Computed values

Within HSE06 hybrid DFT, the (10-4) face of KYGeS4 (P2_1) (terminated by K (out of K2Y2), with S, a half-occupied layer of K2Y2, Ge, 3 S, S, 3 S, Ge, KY2 (out of K2Y2) and Ge beneath, from the bulk band edges) is found to have an E_vac − E_VBM of 4.60 eV.